Calculated properties

r2SCAN predicts that Ga1 Ru2 Sn1 in P4/mmm, #123 has a 5s orbital population per Sn atom (occupied states) of 1.1, a normalized first moment of the occupied Sn 5s projected density of states about EF of -8.72 eV, a 5p orbital population per Sn atom (occupied states) of 2.4 and a normalized first moment of the occupied Sn 5p projected density of states about EF of -4.42 eV.
r2SCAN predicts that Cu4Al in P21/m has a CIELAB lightness L* of 89, an a* of 4, a b* of 17 and a CIE 1976 a,b chroma of 17.
PBEsol gives L12 Ni3Sn (remark: without LO-TO splitting) a highest-frequency Γ mode without LO–TO splitting of 263 cm^-1.
r2SCAN gives Sr8PtSi2O14 in C2 an αe of 10.4 and an effective LO phonon energy ħω_LO of 41 meV.
r2SCAN gives Mg3Pt4Al in P4/mmm a CIELAB lightness L* of 80, an a* of 4, a b* of 2 and a CIE 1976 a,b chroma of 4.
HSE06 predicts that an antimony substitutional on germanium in Cd1 Ge1 N2 in I-42d, #122 has a trap level Et − Ev (+1/0) of 2.01 eV and a donor ionization energy (+1/0) of 0.02 eV.
HSE06 predicts that Ba2 Cu1 Ge2 Zn1 in P-6m2, #187 (remark: doubtful: it includes the strain energy of another functional's geometry) has a formation energy of -0.46 eV per atom.
PET-OMat-S+D3(BJ) (machine-learned potential) predicts that a 2D sheet of Ga1 In1 S1 Se1 in Cm, #8 (3 ML) has a cleavage energy Ecl of 0.42 J/m^2.
PBEsol predicts that Al2 Ta2 Ti1 W3 in Pm, #6 has an atomic volume of 15.8 A^3/atom.
r2SCAN gives O substituting for N in Mo3N2 in R-3m (1 in 14) a substitution energy E_sub of -1.09 eV.
r2SCAN gives Mg3 O8 Ta2 in Cmce, #64 (absolute temperature 600 K) a frequency at which the normalised accumulated lattice thermal conductivity for 100 nm crystallites reaches 50% of 66 cm^-1 and a frequency at which the normalised accumulated lattice thermal conductivity for 100 nm crystallites reaches 90% of 246 cm^-1.
r2SCAN gives C1 Mg2 N1 Sc6 in Fm-3m, #225 an abs. cross section per particle volume (small sphere in water, 400–700 nm) of 15 μm²/μm³ and an abs. cross section per particle volume (small sphere in water, 700–1350 nm) of 5.2 μm²/μm³.